First-principles data

- ScMgNiPt (F-43m): r²SCAN 3d orbital population per Sc atom (occupied states) 2.0, barycentre of the filled part of the Sc 3d band referenced to the Fermi energy -2.67 eV, 3d orbital population per Ni atom (occupied states) 9.0, barycentre of the filled part of the Ni 3d band referenced to the Fermi energy -1.65 eV, 5d orbital population per Pt atom (occupied states) 9.1, barycentre of the filled part of the Pt 5d band referenced to the Fermi energy -3.87 eV